Computed values

## tetragonal AuRuLa2N in P4/mmm, #123
DFT (r2SCAN) results
unit cell volume: 106.8 Å³
number of atoms in the cell: 5

## NaYRuH6 in F-43m
DFT (LDA) results
cell volume V: 322.4 Å³
number of atoms in the cell: 36

## hexagonal SnAlAu2 in P-6m2, #187
SCAN results
unit cell volume (Z = 1): 80.30 Å³

## orthorhombic FeNbTa in Fmmm, #69
SevenNet-0 (machine-learned potential) results
cell volume V (Z = 8): 376.0 Å³

## MnP-type NiGe
DFT (LDA) results
cell volume V: 101.3 Å³
number of atoms in the cell: 8

## hexagonal BN in P-6m2, #187
r2SCAN+rVV10 results
unit cell volume (Z = 2): 35.23 Å³

## cubic TiCd31Se32 in Pm-3m, #221
DFT (r2SCAN) results
unit cell volume: 1466 Å³
number of formula units Z: 1

## trigonal TiCu2F6 in P-31m, #162
DFT-PBEsol results
unit cell volume: 104.9 Å³
number of formula units Z: 1
volume per atom: 11.65 Å³

## rhombohedral LaLi6As3 in R3m, #160
DFT (r2SCAN) results
unit cell volume (hexagonal axes, 30 atoms): 565.8 Å³

## wurtzite MgS in P63mc, #186
PET-OMAD-S (machine-learned potential) results
cell volume (4 atoms): 90.14 Å³

## orthorhombic GeSiC3 in Imm2, #44
GFN1-xTB (tight binding) results
cell volume V (20 atoms): 209.6 Å³

## lawsonite (CaAl2Si2O7(OH)2·H2O) in Cmcm, #63
r2SCAN+rVV10 results
cell volume (Z = 4): 668.8 Å³
volume per atom: 8.800 Å³

## tetragonal GaSrP in P4/nmm, #129
SevenNet-l3i5 (machine-learned potential) results
unit cell volume (6 atoms): 162.3 Å³
volume per atom: 27.04 Å³

## Ce2FeGe4 in Amm2
PET-OMat-S (machine-learned potential) results
unit cell volume (14 atoms): 284.8 Å³

## LaRhPdSnSb in P4/nmm
DFT (r2SCAN) results
conventional cell volume (Z = 2): 221.5 Å³
volume per atom: 22.15 Å³

## YZrSb in P4/nmm
PET-MAD-S 1.6 (machine-learned potential) results
unit cell volume (Z = 2): 153.7 Å³
volume per atom: 25.61 Å³